Formula, Space group, Functional, E_above_hull [meV/atom], Mass density [g/cm3], Formation energy E_f calculated with spin–orbit coupling (SOC) [eV atom⁻¹]
LiAc4Ti3O12 (lithium actinium titanium oxide), P-1, r2SCAN+U, 0.0, 8.14, -3.555